DFT results

HSE06 predicts that an In-on-Sb antisite defect (In_Sb) in Ba2InSbSe5 (Cmc2_1) (remark: further charges may be stable; By its imaginary polar vibration the perfect crystal would distort at 0 K, and these numbers are for the undistorted form) has a transition level ε(0/2-) measured from the VBM of 1.39 eV and a transition level ε(0/2-) measured down from the CBM of 0.09 eV.
r2SCAN+rVV10 with HSE06 band edges predicts that substitutional Li on the Be site (Li_Be) in BeTe2Zn (Pmn2_1) has a transition level ε(0/-) measured from the VBM of 0.06 eV and a transition level ε(0/-) measured down from the CBM of 2.56 eV.
HSE06 predicts that a Sb vacancy defect (Vac_Sb) in AlIn3Sb4 (P-43m) (remark: further charges may be stable) has a transition level ε(3+/+) measured from the VBM of 0.07 eV, a transition level ε(3+/+) measured down from the CBM of 0.77 eV, a transition level ε(+/-) measured from the VBM of 0.61 eV and a transition level ε(+/-) measured down from the CBM of 0.23 eV.
HSE06 predicts that substitutional Si on the P site (Si_P) in black P2Zn (site 4e at 0.08 0.74 0.89) has a transition level ε(+/0) measured from the VBM of 0.32 eV, a transition level ε(+/0) measured down from the CBM of 1.11 eV, a transition level ε(0/-) measured from the VBM of 0.91 eV and a transition level ε(0/-) measured down from the CBM of 0.53 eV.
HSE06 gives interstitial H in Mg2Cd2Te3Se (C2) a transition level ε(+/-) measured from the VBM of 1.41 eV and a transition level ε(+/-) measured down from the CBM of 0.92 eV.
r2SCAN with HSE06 band edges gives a native P interstitial (P_i) in Ca3InP3 (Pnma) (remark: further charges may be stable) a transition level ε(0/-) measured from the VBM of 1.35 eV and a transition level ε(0/-) measured down from the CBM of 0.32 eV.
HSE06 gives a native Mo interstitial (Mo_i) in MoO12Sc6 (R-3) a transition level ε(3+/2+) measured from the VBM of 3.42 eV and a transition level ε(3+/2+) measured down from the CBM of 0.37 eV.
r2SCAN+rVV10 with HSE06 band edges predicts that a Bi vacancy defect (Vac_Bi) in Au3Bi4Sm3 (I-43d) (remark: 4f levels left out) has a transition level ε(+/0) measured from the VBM of 0.49 eV, a transition level ε(+/0) measured down from the CBM of 0.28 eV, a transition level ε(0/-) measured from the VBM of 0.57 eV and a transition level ε(0/-) measured down from the CBM of 0.20 eV.
DD-RSH-CAM gives a Si-on-Al antisite defect (Si_Al) in AlNaO4Si (Pca2_1) (site 4a at 0.03 0.94 0.75) (remark: further charges may be stable) a transition level ε(+/-) measured from the VBM of 8.58 eV and a transition level ε(+/-) measured down from the CBM of 1.09 eV.
HSE06 gives Cu on Ge's site in SrCu2GeSe4 (Ama2) a transition level ε(0/-) measured from the VBM of 0.27 eV, a transition level ε(0/-) measured down from the CBM of 1.43 eV, a transition level ε(-/2-) measured from the VBM of 0.77 eV, a transition level ε(-/2-) measured down from the CBM of 0.93 eV, a transition level ε(2-/3-) measured from the VBM of 1.56 eV and a transition level ε(2-/3-) measured down from the CBM of 0.14 eV.
HSE06 predicts that substitutional Tm on the Zn site (Tm_Zn) in Rh2Se4Zn (Fd-3m) (remark: further charges may be stable; 4f levels left out) has a transition level ε(+/0) measured from the VBM of 1.31 eV and a transition level ε(+/0) measured down from the CBM of 0.02 eV.
DD-RSH-CAM predicts that Li on Mg's site in clinopyroxene MgGeO3 (C2/c) (site 4e at 0 0.73 0.25) (remark: further charges may be stable) has a transition level ε(0/-) measured from the VBM of 2.46 eV and a transition level ε(0/-) measured down from the CBM of 4.17 eV.